- GeS [Cmcm]: G0W0 from HSE06 with spin-orbit coupling E_inv (G0W0, negative for inverted bands) 1.12 eV, classification margin from one-shot GW 1.12 eV